Calculated properties

Crystal & Space group & Case & Method & Result \\
\hline
Cd₄TeSe₃ & P-43m & conduction-band electrons & PBEsol on HSE06 bands & highest phonon energy 24 meV \\
YZrZn₃ & Cmcm & - & DFT-r2SCAN & elastic constant (C44) 59.7 GPa; elastic constant (C55) 64.6 GPa; elastic constant (C66) 37.0 GPa \\
Na₄Tb₃YSe₈ & R-3m & - & r2SCAN+rVV10 & distance to the next valence band 0.00 eV \\
ScAl₂N₃ & Imm2 & - & DFT-HSE06 & calculated smallest direct gap 3.732 eV \\